Simulation summary

MgZn4O5 (P3m1) / DFT-r2SCAN (remark: signs depend on the cell's orientation) / e15 0.48 C/m2 / e22 0.00 C/m2 / e31 0.62 C/m2 / e33 -1.37 C/m2
ZnK2Si2O6 (C2221, no. 20) / DFT-r2SCAN (remark: signs depend on the cell's orientation) / e14 -0.20 C/m2 / e25 -0.18 C/m2 / e36 -0.18 C/m2
SnInAgSe4 (I-4, no. 82) / r²SCAN+rVV10 and r²SCAN (remark: signs depend on the cell's orientation) / e14 0.20 C/m2 / e15 0.05 C/m2 / e31 0.04 C/m2 / e36 0.21 C/m2
ScLaGe2O7 (C2, no. 5) / DFT-r2SCAN (remark: signs depend on the cell's orientation) / e34 -0.87 C/m2 / e36 0.35 C/m2